Task: estimate the PBEsol+DMFT result for ScNi2InN (No. 123).
Answer: electronic heat capacity coefficient γ 8.715 mJ/(mol K²)